Simulation summary

- BaAu2GeSe2S2 (C2): r²SCAN+SOC (remark: The undoped crystal's own electrons and holes change the coefficient by 10 μV/K or more up to 10¹⁸ per cm³ at 900 K, and the second set's often at heavier doping and lower temperature too. Those values hang on the gap, and on giving electrons and holes the same relaxation time. r2SCAN usually makes a gap too narrow. HSE06 gives these bands a gap of 1.38 eV) intrinsic S at T = 600 K (DOS scattering model) -38 μV/K, intrinsic S at T = 900 K (DOS scattering model) 3 μV/K
- magnesium indium gallium telluride MgInGaTe₄ (I4̄): HSE06+SOC intrinsic S at T = 900 K (DOS scattering model) -43 μV/K
- lithium strontium arsenide LiSrAs (Pnma): r²SCAN+SOC intrinsic S at T = 900 K (DOS scattering model) 182 μV/K
- strontium rhodium niobium oxide Sr₄RhNbO₈ (Cmmm): r²SCAN+SOC intrinsic S at T = 900 K (DOS scattering model) -988 μV/K
- Ga8As7N (F-43m): r²SCAN+SOC (remark: The undoped crystal's own electrons and holes change the coefficient by 10 μV/K or more up to 10²⁰ per cm³ at 300 K, up to 10²⁰ at 600 K and up to 10²⁰ at 900 K, and the second set's often at heavier doping and lower temperature too. Those values, of which some even have their sign reversed, hang on the overlap, and on giving electrons and holes the same relaxation time. r2SCAN can close a real gap. HSE06 gives these bands no gap) intrinsic S at T = 300 K (DOS scattering model) -62 μV/K, intrinsic S at T = 600 K (DOS scattering model) -91 μV/K, intrinsic S at T = 900 K (DOS scattering model) -90 μV/K
- BeZnSi₂P₄ (I4̄): HSE06+SOC intrinsic S at T = 900 K (DOS scattering model) -492 μV/K
- AgCu2PS4 (I-42m): r²SCAN+SOC intrinsic S at T = 900 K (DOS scattering model) -859 μV/K
- TaSiAs (P4/nmm): HSE06+SOC intrinsic S at T = 300 K (DOS scattering model) -2 μV/K, intrinsic S at T = 600 K (DOS scattering model) -6 μV/K, intrinsic S at T = 900 K (DOS scattering model) -5 μV/K